When a TiAl(101)/OsSb$_2$(010) stack is calculated with r2SCAN+rVV10 with HSE06 band edges (remark: this method failed a lab check: a barrier's change between two metals on one substrate), the n-type barrier height is -0.03 eV and the p-type barrier height is 0.92 eV. We ran r2SCAN with HSE06 band edges on HfSi2 on Ge(110) and found that its n-type barrier height is 0.46 eV and its p-type barrier height is 0.19 eV.